First-principles data

Sc3Sb2S in P-3m1
functional: r2SCAN meta-GGA
11 component of the elastic stiffness tensor in Voigt notation: 132 GPa
12 component of the elastic stiffness tensor in Voigt notation: 40.5 GPa
13 component of the elastic stiffness tensor in Voigt notation: 56.8 GPa
33 component of the elastic stiffness tensor in Voigt notation: 131 GPa
44 component of the elastic stiffness tensor in Voigt notation: 65.0 GPa
14 component of the elastic stiffness tensor in Voigt notation: 15.4 GPa